DFT results

Within r2SCAN, Ti6FeTe2 in P-62m is found to have an energy above hull of 51 meV/atom, a cohesive energy of 4.54 eV/atom, a states at Fermi level of 0.74 per eV per atom, an unenhanced Sommerfeld coefficient of 15.75 mJ/(mol K²), a density of 6.35 g/cm³ and a formation energy with spin-orbit coupling of -0.389 eV/atom.

Within PBEsol+DMFT, B19 TiAu in Pmma, No. 51 (-3% biaxial strain in the (100) plane) is found to have an electronic heat capacity coefficient γ of 13.236 mJ/(mol K²).

orthorhombic LaCu2AsN in Cmcm, No. 63 was studied in r2SCAN, where its energy above hull equals 25 meV/atom, its cohesive energy equals 4.59 eV/atom, its states at Fermi level equals 0.31 per eV per atom, its unenhanced Sommerfeld coefficient equals 3.70 mJ/(mol K²) and its density equals 7.55 g/cm³.

hexagonal CeCuGe in P63/mmc, No. 194 was studied in r2SCAN, where its energy above hull equals 0.0 meV/atom, its cohesive energy equals 4.61 eV/atom, its states at Fermi level equals 0.29 per eV per atom, its unenhanced Sommerfeld coefficient equals 2.07 mJ/(mol K²) and its density equals 7.22 g/cm³.

orthorhombic K2As2P in Fmmm, No. 69 was studied in r2SCAN+rVV10, harmonic, at constant volume, where its harmonic heat capacity at 298 K by r2SCAN equals 118.0 J/(mol K).

Within PBEsol+DMFT, tetragonal BaRh2GaAs in I4mm, No. 107 (+1% biaxial strain in the (100) plane, other dimensions held) is found to have an electronic heat capacity coefficient γ of 3.585 mJ/(mol K²).

PdV2S6 in C2/m was studied in PBEsol+DMFT, where its electronic heat capacity coefficient γ equals 25.614 mJ/(mol K²).

Within r2SCAN, orthorhombic V6Mn5Co in Immm, No. 71 is found to have an energy above hull of 43 meV/atom, a cohesive energy of 4.25 eV/atom, a states at Fermi level of 0.51 per eV per atom, an unenhanced Sommerfeld coefficient of 14.4 mJ/(mol K²) and a density of 6.93 g/cm³.

orthorhombic AgAu5Se3 in Imma, No. 74 was studied in PET-MAD, harmonic, on a structure that the potential relaxed and DFT didn't, where its ratio of the lowest phonon gap's upper edge to its lower (1 if there is no gap) by a learned potential equals 1, its zero-point energy by a learned potential equals 20.8 meV per atom and its vibrational entropy at 298 K by a learned potential equals 402.3 J/(mol K).

Within r2SCAN, CuGe3Se4 in Pmn21 is found to have an energy above hull of 124 meV/atom, a cohesive energy of 3.34 eV/atom, a states at Fermi level of 0.20 per eV per atom, an unenhanced Sommerfeld coefficient of 3.68 mJ/(mol K²) and a density of 5.40 g/cm³.

Within PBEsol+DMFT, orthorhombic ZrNbCN in Pmma, No. 51 (+1% biaxial strain in the (001) plane) is found to have an electronic heat capacity coefficient γ of 1.860 mJ/(mol K²).

tetragonal Fe4IrIn5 in P4/mmm, No. 123 was studied in PBEsol+DMFT, where its electronic heat capacity coefficient γ equals 148.8 mJ/(mol K²).